With r2SCAN with spin-orbit coupling, self-consistent, we obtain for CeCrOsO6 (space group P312) a MCA constant K from self-consistent r2SCAN calculations of 4.90 MJ/m³ and a MAE per magnetic atom (r2SCAN, self-consistent) of 1.696 meV.
Calculations on LaMnTl (space group #129) with r2SCAN with spin-orbit coupling, self-consistent yield a MCA constant K from self-consistent r2SCAN calculations of 0.46 MJ/m³ and a MAE per magnetic atom (r2SCAN, self-consistent) of 0.234 meV.
With r2SCAN with spin-orbit coupling, self-consistent, we obtain for LiMnWCl6 (space group #149) a MCA constant K from self-consistent r2SCAN calculations of 2.48 MJ/m³ and a MAE per magnetic atom (r2SCAN, self-consistent) of 1.648 meV.
Calculations on hexagonal FeInO3 with r2SCAN with spin-orbit coupling, self-consistent yield a MCA constant K from self-consistent r2SCAN calculations of 0.98 MJ/m³ and a MAE per magnetic atom (r2SCAN, self-consistent) of 0.360 meV.
With the calculation of magnetocrystalline anisotropy (cubic symmetry alone, to second order), we obtain for Heusler Co2MnSb (space group #225) a MCA constant K from self-consistent r2SCAN calculations of 0.00 MJ/m³, a MAE per magnetic atom (r2SCAN, self-consistent) of 0.000 meV, a self-consistent r2SCAN anisotropy field of 0.0 T, a theoretical limit of the maximum energy product (self-consistent r2SCAN) of 0 kJ/m³ and a self-consistent magnetic hardness factor κ at the r2SCAN level of 0.00.